- hexagonal Hg$_{3}$AsSe$_{4}$I (space group P6$_{3}$mc, #186): r2SCAN+rVV10 Pugh's ratio B/G 1.99, longitudinal sound velocity v$_{L}$ 2.54 km s⁻¹, transverse sound velocity 1.39 km s⁻¹, Debye velocity 1.55 km s⁻¹, Debye temperature 151 K, theoretical minimum κ$_{L}$ 0.31 W m-1 K-1
- rhombohedral InRh$_{4}$Hf$_{3}$ (space group R-3m, #166): r2SCAN (remark: elastically unstable) C11 266 GPa, C12 164 GPa, C13 134 GPa, C33 236 GPa, C44 4.3 GPa, C14 -27.4 GPa
- tetragonal RuV (space group P4/nmm, #129): r2SCAN current spin polarization P (majority minus minority) 0.00 %, ħω_p (minimum over directions) 4.10 eV, largest plasma energy ħω_p along any direction 5.90 eV, ρ × λ 7.8 10⁻¹⁶ Ω m², (ρλ)_min (best transport axis) 6.5 10⁻¹⁶ Ω m², highest ρλ among the transport axes 13.3 10⁻¹⁶ Ω m²
- Ti2WSi2, (101) film, about 11 Å thick (on the ordered crystal's own axes), with Hf for the outermost Ti: HSE06 calculated band gap 0.00 eV
- orthorhombic RhNb (space group Pmma, #51): r2SCAN electronic DOS at the Fermi energy 0.83 per eV per atom
- orthorhombic PuZnKTe$_{3}$ (space group Cmcm, #63): HSE06 calculated band gap 1.59 eV
- trigonal Ti$_{2}$CTe$_{2}$ (space group P-3m1, #164): r2SCAN+rVV10 real part ε$_{1}$ of the complex permittivity for 633 nm light 8.0, imaginary part of the dielectric function at 633 nm 13
- tetragonal SnVTi$_{2}$ (space group P4/mmm, #123), (110)-oriented surface, film 4.7 angstroms in thickness: LDA density of states within about 0.2 eV of the Fermi energy 1.258 states/eV per atom, spin polarization ratio near the Fermi energy -6.81 %, largest atomic spin magnetic moment 1.506 μB